First-principles data

Task: estimate the PBEsol+DMFT result for Ti2As (I4/mmm).
Answer: electronic heat capacity coefficient 6.285 mJ/(mol K²)

As measured, CaH2 (Pnma) has a heat capacity of 41 J/(mol K) (single crystal, 298 K) and a standard entropy of 41.8 J/(mol K) (298 K).
Q: What does r2SCAN give for orthorhombic CaH<sub>2</sub>?
A: The lowest zone-centre optic mode frequency (negative when imaginary) is 121.4 1/cm, the average linear CTE at 300 K is 14.73 10⁻⁶/K, the heat-capacity-weighted average of the mode Grüneisen parameters at 300 K is 1.225, the molar heat capacity at constant pressure and 300 K is 38.37 J/(mol K) and the S(298.15 K) is 35.10 J/(mol K).

Q: What does PBEsol+DMFT give for Ta3NbW2Co2 (Pmm2)?
A: The electronic heat capacity coefficient is 23.000 mJ/(mol K²).

Q: What does r²SCAN+rVV10 give for a-Si<sub>0.58</sub>Y<sub>0.37</sub>Al<sub>0.05</sub>O<sub>0.822</sub>N<sub>0.646</sub> (remark: a learned potential made the glass)?
A: The vibrational entropy at 300 K is 1.85 k_B per atom and the zero-point vibrational energy is 90.6 meV per atom.

Q: What does PBEsol+DMFT give for the (110) surface plane of TaNb<sub>2</sub>Al (P4/mmm, no. 123) (7.2 Å thick film)?
A: The electronic heat capacity coefficient is 12.192 mJ/(mol K²).

Q: What does r²SCAN+rVV10 give for amorphous 58.2HfO<sub>2</sub>·20.9TiO<sub>2</sub>·9.9Ta<sub>2</sub>O<sub>5</sub>·11ZrO<sub>2</sub> (remark: a learned potential made the glass)?
A: The vibrational entropy at 300 K is 2.36 k_B per atom and the zero-point vibrational energy is 70.2 meV per atom.

Task: estimate the r2SCAN result for Ti<sub>6</sub>CuAl (P-6m2, no. 187).
Answer: E above hull 66 meV per atom, cohesive energy (E<sub>coh</sub>) 4.57 eV per atom, electronic density of states at the Fermi level N(E<sub>F</sub>) 0.73 per eV per atom, Sommerfeld constant without mass enhancement 13.68 mJ/(mol K²) and theoretical density 4.84 g/cc

Q: What does r2SCAN give for Sc<sub>8</sub>CAs<sub>3</sub>Se<sub>3</sub> (R-3m, no. 166)?
A: The E above hull is 59 meV per atom, the cohesive energy (E<sub>coh</sub>) is 5.21 eV per atom, the electronic density of states at the Fermi level N(E<sub>F</sub>) is 0.66 per eV per atom, the Sommerfeld constant without mass enhancement is 23.2 mJ/(mol K²) and the theoretical density is 4.42 g/cc.

Q: What does r2SCAN give for La<sub>2</sub>Ni<sub>16</sub>Al (R3m, no. 160)?
A: The E above hull is 39 meV per atom, the cohesive energy (E<sub>coh</sub>) is 4.72 eV per atom, the electronic density of states at the Fermi level N(E<sub>F</sub>) is 0.97 per eV per atom, the Sommerfeld constant without mass enhancement is 43.5 mJ/(mol K²) and the theoretical density is 8.46 g/cc.

Q: What does r²SCAN+rVV10 give for Pb<sub>2</sub>CdO<sub>2</sub>Br<sub>2</sub> (C2/m, no. 12)?
A: The phonon entropy S<sub>ph</sub>(50 K) is 53.2 J/(mol K), the phonon entropy S<sub>ph</sub>(100 K) is 120.4 J/(mol K), the phonon entropy S<sub>ph</sub>(200 K) is 212.1 J/(mol K), the phonon entropy S<sub>ph</sub>(298 K) is 273.7 J/(mol K), the phonon entropy S<sub>ph</sub>(600 K) is 390.6 J/(mol K) and the phonon entropy S<sub>ph</sub>(1000 K) is 478.1 J/(mol K).

Q: What does r2SCAN give for CaLa<sub>2</sub>Al (P4/mmm, no. 123)?
A: The E above hull is 93 meV per atom, the cohesive energy (E<sub>coh</sub>) is 3.54 eV per atom, the electronic density of states at the Fermi level N(E<sub>F</sub>) is 0.94 per eV per atom, the Sommerfeld constant without mass enhancement is 8.92 mJ/(mol K²) and the theoretical density is 4.08 g/cc.

Q: What does PET-OMAD-S (machine-learned potential) give for Hf<sub>3</sub>TiCN<sub>3</sub> (Pm-3m, no. 221)?
A: The lowest zone-centre optic mode frequency (negative when imaginary) is 146.5 1/cm, the average linear CTE at 300 K is 6.741 10⁻⁶/K, the heat-capacity-weighted average of the mode Grüneisen parameters at 300 K is 1.744, the molar heat capacity at constant pressure and 300 K is 155.52 J/(mol K) and the S(298.15 K) is 161.44 J/(mol K).